Computed values

Task: estimate the r²SCAN result for the uranium cobalt silicide UCo2Si2 in I4/mmm.
Answer: ε′(633 nm) 3.6 and imaginary relative permittivity (2nk) at 633 nm 18